At the r²SCAN+rVV10 level, the P2_1/c MoO2(10-1)/I4/mmm NbGa3(112) interface shows a work of separation of 1.65 J m-2, a shortest film–substrate distance of 1.88 Å and a contact potential difference (CPD) of 1.95 eV.